Computed values

Q: What does r2SCAN give for silver tetrafluoroaurate (AgAuF4) (No. 70)?
A: The rigidity modulus is 13.7 GPa, the Young's modulus is 36.5 GPa, the ν is 0.34, the mass per unit volume is 7.01 g/cm³, the bulk modulus (K) is 33.1 GPa and the universal anisotropy index (5G_V/GR + KV/KR − 6) is 1.3.

Q: What does r2SCAN give for Fe2NiAl4 (I4/mmm)?
A: The rigidity modulus is 82.3 GPa, the Young's modulus is 202 GPa, the ν is 0.23, the mass per unit volume is 4.88 g/cm³, the bulk modulus (K) is 124 GPa and the universal anisotropy index (5G_V/GR + KV/KR − 6) is 0.55.

Task: estimate the r2SCAN result for inverse Heusler AlCoFe2.
Answer: rigidity modulus 63.0 GPa, Young's modulus 168 GPa, ν 0.33, mass per unit volume 7.04 g/cm³, bulk modulus (K) 167 GPa and universal anisotropy index (5G_V/GR + KV/KR − 6) 5.4

Task: estimate the r2SCAN result for thorium tetraboride (ThB4) (No. 127).
Answer: rigidity modulus 187 GPa, Young's modulus 430 GPa, ν 0.15, mass per unit volume 8.42 g/cm³, bulk modulus (K) 204 GPa and universal anisotropy index (5G_V/GR + KV/KR − 6) 0.04
As measured, it has a Young's modulus of 148 GPa (ThB4 type) and a density of 8.45 g/cm³ (tetragonal).